First-principles data

| formula | symmetry | theory | relative total energy (P4/nmm phase taken as zero) [meV atom⁻¹] |
|---|---|---|---|
| ZrS (zirconium monosulfide) | P6₃mc | DFT (r2SCAN) | 382.8 |